First-principles data

At the r2SCAN meta-GGA level, ZrTiRh (Imma) shows an EFG tensor eigenvalue V<sub>zz</sub> for Zr of 4.87 ×10²¹ V/m², an EFG asymmetry (Zr) of 0.21, an abs(C<sub>Q</sub>) for Zr of 20.7 MHz, a maximum zirconium nuclear quadrupole resonance (NQR) frequency of 6.16 MHz, an EFG tensor eigenvalue V<sub>zz</sub> for Ti of 2.38 ×10²¹ V/m² and an EFG asymmetry (Ti) of 0.51. According to r2SCAN meta-GGA, Mg<sub>6</sub>CuIn (I4/mmm) has an EFG tensor eigenvalue V<sub>zz</sub> for Cu of 0.94 ×10²¹ V/m², an EFG asymmetry (Cu) of 0.00, an abs(C<sub>Q</sub>) for Cu of 4.98 MHz, a maximum copper nuclear quadrupole resonance (NQR) frequency of 2.49 MHz, an EFG tensor eigenvalue V<sub>zz</sub> for In of -1.08 ×10²¹ V/m² and an EFG asymmetry (In) of 0.00. According to r2SCAN meta-GGA, Y<sub>3</sub>PtAl<sub>3</sub>Ge<sub>2</sub> (P-62m) has an EFG tensor eigenvalue V<sub>zz</sub> for Y of 0.99 ×10²¹ V/m², an EFG tensor eigenvalue V<sub>zz</sub> for Al of -1.89 ×10²¹ V/m², an EFG asymmetry (Al) of 0.15, an abs(C<sub>Q</sub>) for Al of 6.70 MHz and a maximum aluminum nuclear quadrupole resonance (NQR) frequency of 2.00 MHz. According to r2SCAN meta-GGA, Sc3GaO (Cmcm) has an EFG tensor eigenvalue V<sub>zz</sub> for Ga of 9.59 ×10²¹ V/m², an EFG asymmetry (Ga) of 0.35, an abs(C<sub>Q</sub>) for Ga of 39.7 MHz, a maximum gallium nuclear quadrupole resonance (NQR) frequency of 20.2 MHz, an EFG tensor eigenvalue V<sub>zz</sub> for O of 1.25 ×10²¹ V/m² and an EFG asymmetry (O) of 0.17. At the r2SCAN meta-GGA level, Sc<sub>2</sub>Mg<sub>3</sub>In (Fmmm) shows an EFG tensor eigenvalue V<sub>zz</sub> for In of 8.40 ×10²¹ V/m², an EFG asymmetry (In) of 0.37, an abs(C<sub>Q</sub>) for In of 157 MHz and a maximum indium nuclear quadrupole resonance (NQR) frequency of 25.8 MHz. At the r2SCAN meta-GGA level, Nb<sub>4</sub>GaGe (P4/mcc) shows an EFG tensor eigenvalue V<sub>zz</sub> for Nb of -2.30 ×10²¹ V/m², an EFG asymmetry (Nb) of 0.88, an abs(C<sub>Q</sub>) for Nb of 17.8 MHz, a maximum niobium nuclear quadrupole resonance (NQR) frequency of 2.77 MHz, an EFG tensor eigenvalue V<sub>zz</sub> for Ga of 7.13 ×10²¹ V/m² and an EFG asymmetry (Ga) of 0.00. According to r2SCAN+rVV10, C<sub>19</sub>H<sub>11</sub>NO<sub>2</sub> (Pc) has an EFG tensor eigenvalue V<sub>zz</sub> for N of -7.96 ×10²¹ V/m², an EFG asymmetry (N) of 0.11, an abs(C<sub>Q</sub>) for N of 3.93 MHz and a maximum nitrogen nuclear quadrupole resonance (NQR) frequency of 3.06 MHz. At the r2SCAN meta-GGA level, Y3Mg7Ru (P63/mmc) shows an EFG tensor eigenvalue V<sub>zz</sub> for Y of -3.01 ×10²¹ V/m², an EFG asymmetry (Y) of 0.60, an EFG tensor eigenvalue V<sub>zz</sub> for Ru of -13.1 ×10²¹ V/m², an EFG asymmetry (Ru) of 0.00, an abs(C<sub>Q</sub>) for Ru of 146 MHz and a maximum ruthenium nuclear quadrupole resonance (NQR) frequency of 43.8 MHz. According to r2SCAN meta-GGA, CaCo<sub>2</sub>In<sub>3</sub> (Cmcm) has an EFG tensor eigenvalue V<sub>zz</sub> for Ca of -3.67 ×10²¹ V/m², an EFG asymmetry (Ca) of 0.23, an abs(C<sub>Q</sub>) for Ca of 3.62 MHz, a maximum calcium nuclear quadrupole resonance (NQR) frequency of 0.771 MHz, an EFG tensor eigenvalue V<sub>zz</sub> for Co of 1.31 ×10²¹ V/m² and an EFG asymmetry (Co) of 0.40. At the r2SCAN meta-GGA level, tetragonal Ruddlesden-Popper Sr3Hf2O7 (I4/mmm) shows an EFG tensor eigenvalue V<sub>zz</sub> for Hf of -0.089 ×10²¹ V/m², an EFG asymmetry (Hf) of 0.00, an abs(C<sub>Q</sub>) for Hf of 7.26 MHz and a maximum hafnium nuclear quadrupole resonance (NQR) frequency of 1.56 MHz. At the r2SCAN+rVV10 level, MnTaTe<sub>2</sub> (Cmce) shows an EFG tensor eigenvalue V<sub>zz</sub> for Mn of -4.29 ×10²¹ V/m², an EFG asymmetry (Mn) of 0.97, an abs(C<sub>Q</sub>) for Mn of 34.2 MHz, a maximum manganese nuclear quadrupole resonance (NQR) frequency of 9.09 MHz, an EFG tensor eigenvalue V<sub>zz</sub> for Ta of 18.0 ×10²¹ V/m² and an EFG asymmetry (Ta) of 0.73. At the r2SCAN+rVV10 level, CrTeSe<sub>4</sub> (C2/m) shows an EFG tensor eigenvalue V<sub>zz</sub> for Cr of 1.68 ×10²¹ V/m², an EFG asymmetry (Cr) of 0.06, an abs(C<sub>Q</sub>) for Cr of 6.08 MHz, a maximum chromium nuclear quadrupole resonance (NQR) frequency of 3.04 MHz, an EFG tensor eigenvalue V<sub>zz</sub> for Te of 6.63 ×10²¹ V/m² and an EFG asymmetry (Te) of 0.78. At the r2SCAN meta-GGA level, Pd<sub>8</sub>SbAs<sub>2</sub> (C2/m) shows an EFG tensor eigenvalue V<sub>zz</sub> for Sb of 13.2 ×10²¹ V/m², an EFG asymmetry (Sb) of 0.12, an abs(C<sub>Q</sub>) for Sb of 173 MHz, a maximum antimony nuclear quadrupole resonance (NQR) frequency of 51.9 MHz, an EFG tensor eigenvalue V<sub>zz</sub> for As of -4.28 ×10²¹ V/m² and an EFG asymmetry (As) of 0.38. According to r2SCAN meta-GGA, Zr<sub>6</sub>AgC<sub>4</sub> (Cmcm) has an EFG tensor eigenvalue V<sub>zz</sub> for Ag of -9.25 ×10²¹ V/m² and an EFG asymmetry (Ag) of 0.85. According to r2SCAN meta-GGA, HoMo<sub>2</sub>SbO<sub>9</sub> (C2/c) has an EFG tensor eigenvalue V<sub>zz</sub> for Sb of -39.8 ×10²¹ V/m², an EFG asymmetry (Sb) of 0.06, an abs(C<sub>Q</sub>) for Sb of 523 MHz and a maximum antimony nuclear quadrupole resonance (NQR) frequency of 157 MHz. According to r2SCAN meta-GGA, Ni<sub>2</sub>AuSi<sub>4</sub> (R-3m) has an EFG tensor eigenvalue V<sub>zz</sub> for Ni of 1.77 ×10²¹ V/m², an EFG asymmetry (Ni) of 0.00, an abs(C<sub>Q</sub>) for Ni of 6.94 MHz and a maximum nickel nuclear quadrupole resonance (NQR) frequency of 3.47 MHz. At the r2SCAN meta-GGA level, Sc<sub>4</sub>GaSnO (Cmcm) shows an EFG tensor eigenvalue V<sub>zz</sub> for O of 3.33 ×10²¹ V/m², an EFG asymmetry (O) of 0.02, an abs(C<sub>Q</sub>) for O of 2.06 MHz and a maximum oxygen nuclear quadrupole resonance (NQR) frequency of 0.619 MHz. According to r2SCAN meta-GGA, BaCaPdAu (R3m) has an EFG tensor eigenvalue V<sub>zz</sub> for Ba of -4.41 ×10²¹ V/m², an EFG asymmetry (Ba) of 0.00, an abs(C<sub>Q</sub>) for Ba of 25.2 MHz, a maximum barium nuclear quadrupole resonance (NQR) frequency of 12.6 MHz, an EFG tensor eigenvalue V<sub>zz</sub> for Ca of 4.75 ×10²¹ V/m² and an EFG asymmetry (Ca) of 0.00. At the r2SCAN meta-GGA level, Zr<sub>2</sub>ZnN (R-3m) shows an EFG tensor eigenvalue V<sub>zz</sub> for Zr of 4.91 ×10²¹ V/m², an EFG asymmetry (Zr) of 0.00, an abs(C<sub>Q</sub>) for Zr of 20.9 MHz, a maximum zirconium nuclear quadrupole resonance (NQR) frequency of 6.27 MHz, an EFG tensor eigenvalue V<sub>zz</sub> for Zn of -10.5 ×10²¹ V/m² and an EFG asymmetry (Zn) of 0.00. According to r2SCAN+rVV10, CaLa<sub>2</sub>YSe<sub>4</sub> (P2/m) has an EFG tensor eigenvalue V<sub>zz</sub> for Ca of 0.17 ×10²¹ V/m², an EFG asymmetry (Ca) of 0.22, an abs(C<sub>Q</sub>) for Ca of 0.172 MHz, a maximum calcium nuclear quadrupole resonance (NQR) frequency of 0.037 MHz, an EFG tensor eigenvalue V<sub>zz</sub> for Y of 0.42 ×10²¹ V/m² and an EFG asymmetry (Y) of 0.94. At the r2SCAN+U level, NaCaCeBr<sub>6</sub> (P-31c) shows an EFG tensor eigenvalue V<sub>zz</sub> for Na of 0.045 ×10²¹ V/m², an EFG asymmetry (Na) of 0.00, an abs(C<sub>Q</sub>) for Na of 0.112 MHz, a maximum sodium nuclear quadrupole resonance (NQR) frequency of 0.056 MHz, an EFG tensor eigenvalue V<sub>zz</sub> for Ca of 0.29 ×10²¹ V/m² and an EFG asymmetry (Ca) of 0.00. At the r2SCAN+rVV10 level, Ba<sub>6</sub>AgBi<sub>2</sub>I<sub>3</sub> (C2/m) shows an EFG tensor eigenvalue V<sub>zz</sub> for Ag of 12.6 ×10²¹ V/m², an EFG asymmetry (Ag) of 0.69, an EFG tensor eigenvalue V<sub>zz</sub> for Bi of 7.87 ×10²¹ V/m², an EFG asymmetry (Bi) of 0.91, an abs(C<sub>Q</sub>) for Bi of 80.3 MHz and a maximum bismuth nuclear quadrupole resonance (NQR) frequency of 12.4 MHz. According to r2SCAN meta-GGA, KH<sub>3</sub>P<sub>2</sub>O<sub>6</sub> (P2<sub>1</sub>/c) has an EFG tensor eigenvalue V<sub>zz</sub> for K of 1.60 ×10²¹ V/m², an EFG asymmetry (K) of 0.88, an abs(C<sub>Q</sub>) for K of 2.33 MHz and a maximum potassium nuclear quadrupole resonance (NQR) frequency of 1.31 MHz. According to r2SCAN meta-GGA, Ca<sub>2</sub>OsIO<sub>6</sub> (C2/m) has an EFG tensor eigenvalue V<sub>zz</sub> for Ca of -3.11 ×10²¹ V/m², an EFG asymmetry (Ca) of 0.38, an abs(C<sub>Q</sub>) for Ca of 3.07 MHz, a maximum calcium nuclear quadrupole resonance (NQR) frequency of 0.649 MHz, an EFG tensor eigenvalue V<sub>zz</sub> for I of 165 ×10²¹ V/m² and an EFG asymmetry (I) of 0.10.